First-principles data

Within PBEsol, Ga3P2As [P3m1] is found to have a bulk modulus of 79 GPa.
The (311) surface of cubic dimagnesium germanide (film thickness 5.8 Å) was studied in LAK, where its WF equals 4.21 eV.